Simulation summary

Formula	Space group	Theory	Result
CuNiF4	Pc	r²SCAN+U	elastic constant (C11) 174 GPa; elastic constant (C12) 85.5 GPa; elastic constant (C13) 85.8 GPa; elastic constant (C22) 116 GPa; elastic constant (C23) 81.0 GPa; elastic constant (C33) 135 GPa
Ba₅Bi₂	C2/c	r²SCAN+rVV10	elastic constant (C46) 1.4 GPa